{"compound": "C5H7N5O6", "space_group": "#2", "method": "r²SCAN+rVV10", "energy above the convex hull [meV atom⁻¹]": 254, "cohesion energy [eV atom⁻¹]": 4.68, "mass per unit volume [g/cm3]": 1.94}
{"compound": "Br2Cl4K2Os", "space_group": "#12", "method": "r²SCAN+rVV10", "energy above the convex hull [meV atom⁻¹]": 2, "cohesion energy [eV atom⁻¹]": 3.41, "mass per unit volume [g/cm3]": 3.94, "formation enthalpy with spin-orbit coupling [eV atom⁻¹]": -1.343}
{"compound": "C18H4CuF10N2O4", "space_group": "P-1", "method": "r²SCAN+rVV10", "energy above the convex hull [meV atom⁻¹]": 325, "cohesion energy [eV atom⁻¹]": 5.31, "mass per unit volume [g/cm3]": 2.14}
{"compound": "BaGdKO6W", "space_group": "#216", "method": "r2SCAN meta-GGA", "energy above the convex hull [meV atom⁻¹]": 1, "cohesion energy [eV atom⁻¹]": 6.14, "mass per unit volume [g/cm3]": 6.87, "formation enthalpy with spin-orbit coupling [eV atom⁻¹]": -2.941}
{"compound": "dysprosium zirconium oxide Dy4Zr3O12", "space_group": "#2", "method": "r2SCAN meta-GGA", "remark": "4f levels left out", "energy above the convex hull [meV atom⁻¹]": 0.0, "mass per unit volume [g/cm3]": 7.38}
{"compound": "sodium bismuth tin bromide Na2BiSnBr8", "space_group": "#10", "method": "r²SCAN+rVV10", "energy above the convex hull [meV atom⁻¹]": 72, "cohesion energy [eV atom⁻¹]": 2.74, "mass per unit volume [g/cm3]": 4.42, "formation enthalpy with spin-orbit coupling [eV atom⁻¹]": -1.032}
{"compound": "sodium plutonium bromide Na2PuBr5", "space_group": "#63", "method": "r²SCAN+U", "energy above the convex hull [meV atom⁻¹]": 43, "mass per unit volume [g/cm3]": 3.90}
{"compound": "cassiterite (O2Sn)", "lab value": "cohesive energy = 1370 kJ/mol (tetragonal, atomization energy at 0 K), density = 7 g/cm³ (cassiterite, synthetic), formation enthalpy = -2.006 eV/atom (rutile)", "method": "r2SCAN meta-GGA", "energy above the convex hull [meV atom⁻¹]": 0.0, "cohesion energy [eV atom⁻¹]": 4.85, "mass per unit volume [g/cm3]": 6.90, "formation enthalpy with spin-orbit coupling [eV atom⁻¹]": -1.861}
{"compound": "C18H16BrN", "space_group": "#2", "method": "r²SCAN+rVV10", "energy above the convex hull [meV atom⁻¹]": 207, "cohesion energy [eV atom⁻¹]": 5.07, "mass per unit volume [g/cm3]": 1.62}
{"compound": "GdSiBO5", "space_group": "P31", "method": "r2SCAN meta-GGA", "energy above the convex hull [meV atom⁻¹]": 1, "cohesion energy [eV atom⁻¹]": 6.84, "mass per unit volume [g/cm3]": 5.34}
{"compound": "manganese indium fluoride MnInF5", "space_group": "#15", "method": "r²SCAN+U", "energy above the convex hull [meV atom⁻¹]": 39, "mass per unit volume [g/cm3]": 4.25}
{"compound": "Ag2AtCl2Cs", "space_group": "#11", "method": "r²SCAN+rVV10", "energy above the convex hull [meV atom⁻¹]": 2, "mass per unit volume [g/cm3]": 5.48, "formation enthalpy with spin-orbit coupling [eV atom⁻¹]": -1.035}
{"compound": "ISbZn", "space_group": "#63", "method": "r²SCAN+rVV10", "energy above the convex hull [meV atom⁻¹]": 3, "cohesion energy [eV atom⁻¹]": 2.34, "mass per unit volume [g/cm3]": 5.17, "formation enthalpy with spin-orbit coupling [eV atom⁻¹]": -0.353}
{"compound": "CsRuSe2", "space_group": "C2/c", "method": "r²SCAN+rVV10", "energy above the convex hull [meV atom⁻¹]": 96, "cohesion energy [eV atom⁻¹]": 3.93, "mass per unit volume [g/cm3]": 5.25}
{"compound": "calcium oxide CaO", "space_group": "#194", "lab value": "CaO (Fm-3m): cohesive energy = 254.7 kcal/mol, density = 3.35 g/cm³ (theoretical density)", "method": "r2SCAN meta-GGA", "energy above the convex hull [meV atom⁻¹]": 101, "cohesion energy [eV atom⁻¹]": 5.58, "mass per unit volume [g/cm3]": 2.84}
{"compound": "Ba4Mg2RhCu intermetallic", "space_group": "#187", "method": "r²SCAN+rVV10", "energy above the convex hull [meV atom⁻¹]": 111, "cohesion energy [eV atom⁻¹]": 2.87, "mass per unit volume [g/cm3]": 3.97}
{"compound": "barium gallium telluride BaGa4Te7", "space_group": "#31", "method": "r²SCAN+rVV10", "energy above the convex hull [meV atom⁻¹]": 24, "cohesion energy [eV atom⁻¹]": 3.34, "mass per unit volume [g/cm3]": 5.53, "formation enthalpy with spin-orbit coupling [eV atom⁻¹]": -0.672}
{"compound": "SrFeOS", "space_group": "P21/m", "method": "r2SCAN meta-GGA", "energy above the convex hull [meV atom⁻¹]": 220, "cohesion energy [eV atom⁻¹]": 4.79, "mass per unit volume [g/cm3]": 4.44}
{"compound": "Mg(CH2N5)2·4H2O", "space_group": "P-1", "method": "r²SCAN+rVV10", "energy above the convex hull [meV atom⁻¹]": 137, "cohesion energy [eV atom⁻¹]": 4.16, "mass per unit volume [g/cm3]": 1.79}
{"compound": "CuSeO3", "space_group": "C2/m", "method": "r²SCAN+rVV10", "energy above the convex hull [meV atom⁻¹]": 36, "cohesion energy [eV atom⁻¹]": 3.87, "mass per unit volume [g/cm3]": 4.73}
{"compound": "potassium bismuth plutonium sulfide K3Bi3PuS8", "space_group": "#166", "method": "r²SCAN+rVV10", "energy above the convex hull [meV atom⁻¹]": 19, "cohesion energy [eV atom⁻¹]": 3.69, "mass per unit volume [g/cm3]": 4.87, "formation enthalpy with spin-orbit coupling [eV atom⁻¹]": -1.046}
{"compound": "I2Li5N", "space_group": "#71", "method": "r2SCAN meta-GGA", "energy above the convex hull [meV atom⁻¹]": 0.0, "cohesion energy [eV atom⁻¹]": 2.84, "mass per unit volume [g/cm3]": 3.08, "formation enthalpy with spin-orbit coupling [eV atom⁻¹]": -0.933}
{"compound": "F2ITl3", "space_group": "#11", "method": "r²SCAN+rVV10", "energy above the convex hull [meV atom⁻¹]": 6, "cohesion energy [eV atom⁻¹]": 3.21, "mass per unit volume [g/cm3]": 7.92, "formation enthalpy with spin-orbit coupling [eV atom⁻¹]": -1.409}
{"compound": "lithium cobalt oxide LiCo2O4", "space_group": "#15", "method": "r²SCAN+U", "energy above the convex hull [meV atom⁻¹]": 7, "mass per unit volume [g/cm3]": 4.96}
{"compound": "GeKO5Pu", "space_group": "#15", "method": "r2SCAN meta-GGA", "energy above the convex hull [meV atom⁻¹]": 65, "cohesion energy [eV atom⁻¹]": 5.19, "mass per unit volume [g/cm3]": 5.83, "formation enthalpy with spin-orbit coupling [eV atom⁻¹]": -2.461}
{"compound": "Cs2Ge3O9Sn", "space_group": "#176", "method": "r2SCAN meta-GGA", "energy above the convex hull [meV atom⁻¹]": 0.0, "cohesion energy [eV atom⁻¹]": 4.72, "mass per unit volume [g/cm3]": 5.09, "formation enthalpy with spin-orbit coupling [eV atom⁻¹]": -1.934}
{"compound": "cesium protactinium uranium selenide Cs2PaUSe6", "space_group": "#225", "method": "r²SCAN+rVV10", "energy above the convex hull [meV atom⁻¹]": 1, "cohesion energy [eV atom⁻¹]": 4.62, "mass per unit volume [g/cm3]": 6.12, "formation enthalpy with spin-orbit coupling [eV atom⁻¹]": -1.571}
{"compound": "rubidium potassium silver antimonide RbK3Ag2Sb2", "space_group": "#6", "method": "r²SCAN+rVV10", "energy above the convex hull [meV atom⁻¹]": 3, "cohesion energy [eV atom⁻¹]": 2.42, "mass per unit volume [g/cm3]": 4.01, "formation enthalpy with spin-orbit coupling [eV atom⁻¹]": -0.474}
{"compound": "bismuth gold fluoride BiAuF6", "space_group": "#92", "method": "r2SCAN meta-GGA", "energy above the convex hull [meV atom⁻¹]": 0.0, "cohesion energy [eV atom⁻¹]": 3.27, "mass per unit volume [g/cm3]": 6.68, "formation enthalpy with spin-orbit coupling [eV atom⁻¹]": -1.840}
{"compound": "H6I2N2Sr", "space_group": "#12", "method": "r²SCAN+rVV10", "energy above the convex hull [meV atom⁻¹]": 0.0, "cohesion energy [eV atom⁻¹]": 3.43, "mass per unit volume [g/cm3]": 2.89, "formation enthalpy with spin-orbit coupling [eV atom⁻¹]": -0.834}
{"compound": "cesium cadmium indium bromide CsCdInBr6", "space_group": "#149", "method": "r²SCAN+rVV10", "energy above the convex hull [meV atom⁻¹]": 50, "cohesion energy [eV atom⁻¹]": 2.76, "mass per unit volume [g/cm3]": 4.05}
{"compound": "Na3O6SbZn2", "space_group": "#12", "method": "r2SCAN meta-GGA", "energy above the convex hull [meV atom⁻¹]": 0.0, "cohesion energy [eV atom⁻¹]": 3.93, "mass per unit volume [g/cm3]": 5.21, "formation enthalpy with spin-orbit coupling [eV atom⁻¹]": -1.776}